First-principles data

With r²SCAN with HSE06 band edges, we obtain for a substitutional Mn impurity at the Al site in corundum (alumina) (remark: further charges may be stable) a N_unpaired (q = +1) of 3, a N_unpaired (q = 0) of 4 and a N_unpaired (q = -1) of 5. With r²SCAN+U, we obtain for Sr3Fe2IrO9 in #164 an electron effective mass in the ab plane of 0.99 mₑ.